DFT results

BaLu₂Se₆Sr [No. 8] by r2SCAN → average Lu-site bond length (6 nearest neighbors) 2.798 Å